Crystal  Space group  Functional  Result
Tl2AgRhH6  P-3m1  PET-OMAD-S (machine-learned potential)  conventional cell volume (10 atoms) 133.3 Å³
Au$_2$PdIn  #119  WC  conventional cell volume 138.7 Å³; number of atoms in the cell 8